orthorhombic P4Se3O4 (Amm2) was studied in HSE03 (remark: doubtful: it relaxed to a cell whose proportions differ from the given one's by over 8%), where its calculated band gap equals 0.00 eV.

Within r²SCAN+D3(BJ)-ATM, monoclinic CaIrO4 (P2_1/c) is found to have a net magnetization of 0.17 μ_B/atom.

Within r²SCAN+rVV10, a film of oP10-CrB4(001) on cubic BP(110) (remark: this method failed a lab check: work of separation) is found to have a W_sep of 3.78 J m⁻².

Within r²SCAN+U, Fe8Ti3O18 (C2/m) is found to have a mean atomic volume of 12.4 A^3/atom.